When Pb1 Pd1 Th1 (No. 186) is calculated with DFT-r2SCAN, the unit cell volume (6 atoms) is 152.3 Å³ and the volume per atom is 25.38 Å³.